crystal  space group  theory  result
orthorhombic ordered K1.5Na0.5S  No. 72  HSEsol  cell volume (24 atoms) 723.4 Å³; volume per atom 30.14 Å³
triclinic As6Cu7O24Pb2  No. 2  r²SCAN  volume of the conventional unit cell (Z = 1) 486.7 Å³
tetragonal Mn3Ni12Ta  No. 123  r²SCAN  unit cell volume 182.6 Å³; number of formula units Z 1; volume per atom 11.41 Å³
orthorhombic C4MoRuW2  No. 25  PBE  volume of the conventional unit cell (8 atoms) 82.66 Å³
kotulskite (palladium monotelluride)  -  PBE  conventional cell volume (4 atoms) 89.07 Å³
tetragonal Fe2LaP2  No. 139  r²SCAN  cell volume V 158.0 Å³; number of atoms in the cell 10
trigonal beryllium diboride (BeB2)  No. 164  r²SCAN  volume of the unit cell 43.80 Å³; number of atoms in the cell 6
trigonal Ag3AuPt2  No. 164  r²SCAN  cell volume (Z = 2) 196.8 Å³
trigonal AuCu2  No. 164  PBE  cell volume V 43.09 Å³; number of atoms in the cell 3
tetragonal AgAlTe4Zn2  No. 121  r²SCAN  unit-cell volume 474.1 Å³; number of atoms in the cell 16; volume per atom 29.63 Å³
monoclinic Al2Ga2GeO8  No. 12  PBEsol  unit cell volume (Z = 2) 268.6 Å³
simple cubic tin  -  MACE-MPA-0 (machine-learned potential)  unit-cell volume 29.20 Å³; number of atoms in the cell 1